Formula, Space group, Method, Result
RbNa2Au3As2, No. 166, r²SCAN+rVV10, field gradient Vzz (Rb) -2.01 ×10²¹ V/m²; field gradient's asymmetry (Rb) 0.00; quadrupole coupling size (Rb) 6.50 MHz; highest NQR line (Rb) 3.25 MHz; field gradient Vzz (Na) 0.122 ×10²¹ V/m²; field gradient's asymmetry (Na) 0.00
ZrCl3, No. 193, r²SCAN+rVV10, field gradient Vzz (Zr) -13.3 ×10²¹ V/m²; field gradient's asymmetry (Zr) 0.00; quadrupole coupling size (Zr) 56.6 MHz; highest NQR line (Zr) 17.0 MHz; field gradient Vzz (Cl) -4.17 ×10²¹ V/m²; field gradient's asymmetry (Cl) 0.41
MgFeAlO4, No. 74, r²SCAN+U, field gradient Vzz (Mg) 0.82 ×10²¹ V/m²; field gradient's asymmetry (Mg) 0.33; quadrupole coupling size (Mg) 3.95 MHz; highest NQR line (Mg) 1.16 MHz; field gradient Vzz (Fe) 1.11 ×10²¹ V/m²; field gradient's asymmetry (Fe) 0.61
Ta2Cr3Cu, No. 194, r2SCAN, field gradient Vzz (Ta) -3.80 ×10²¹ V/m²; field gradient's asymmetry (Ta) 0.05; quadrupole coupling size (Ta) 292 MHz; highest NQR line (Ta) 62.5 MHz; field gradient Vzz (Cr) -1.98 ×10²¹ V/m²; field gradient's asymmetry (Cr) 0.50
RbHIF7, No. 2, r2SCAN, field gradient Vzz (Rb) 2.12 ×10²¹ V/m²; field gradient's asymmetry (Rb) 0.73; quadrupole coupling size (Rb) 6.85 MHz; highest NQR line (Rb) 3.72 MHz; field gradient Vzz (H) 1.99 ×10²¹ V/m²; field gradient's asymmetry (H) 0.02
ScCo6P4, P-6m2, r2SCAN, field gradient Vzz (Sc) -2.10 ×10²¹ V/m²; field gradient's asymmetry (Sc) 0.00; quadrupole coupling size (Sc) 11.2 MHz; highest NQR line (Sc) 2.39 MHz
Nb6WSn, No. 200, r2SCAN, field gradient Vzz (Nb) -11.8 ×10²¹ V/m²; field gradient's asymmetry (Nb) 0.78; quadrupole coupling size (Nb) 91.6 MHz; highest NQR line (Nb) 14.5 MHz; field gradient Vzz (W) 0.00 ×10²¹ V/m²; field gradient Vzz (Sn) 0.00 ×10²¹ V/m²
Hf2AuC, No. 63, r2SCAN, field gradient Vzz (C) 0.51 ×10²¹ V/m²; field gradient's asymmetry (C) 0.26
CaAgAuGa2, Imm2, r2SCAN, field gradient Vzz (Ca) 1.46 ×10²¹ V/m²; field gradient's asymmetry (Ca) 0.58; quadrupole coupling size (Ca) 1.44 MHz; highest NQR line (Ca) 0.298 MHz
AsP, P3m1, r²SCAN+rVV10, field gradient Vzz (As) -12.3 ×10²¹ V/m²; field gradient's asymmetry (As) 0.00; quadrupole coupling size (As) 92.7 MHz; highest NQR line (As) 46.3 MHz; field gradient Vzz (P) -5.60 ×10²¹ V/m²; field gradient's asymmetry (P) 0.00
K3Hg2Cl2F5, No. 139, r2SCAN, field gradient Vzz (Cl) 12.6 ×10²¹ V/m²; field gradient's asymmetry (Cl) 0.00; quadrupole coupling size (Cl) 25.0 MHz; highest NQR line (Cl) 12.5 MHz
La3NiSi3, No. 44, r2SCAN, field gradient Vzz (Ni) 7.17 ×10²¹ V/m²; field gradient's asymmetry (Ni) 0.48; quadrupole coupling size (Ni) 28.1 MHz; highest NQR line (Ni) 14.6 MHz